Formula & Symmetry & Functional & Result \\
\hline
RuV₆Ge & Pm-3 & DFT (r2SCAN) & bulk modulus 217 GPa \\
Hf6O & P-31m & DFT (r2SCAN) & intensity reflection coefficient at 450 nm 53 %; intensity reflection coefficient at 550 nm 54 %; intensity reflection coefficient at 633 nm 50 %; intensity reflection coefficient at 650 nm 50 % \\